We ran PBEsol on NbCo2Ga (P4/mmm) and found that its volume of the conventional unit cell (4 atoms) is 50.08 Å³.
When BaIrO3 (P63mc) is calculated with PBEsol, the unit-cell volume is 145.2 Å³ and the number of atoms in the cell is 10.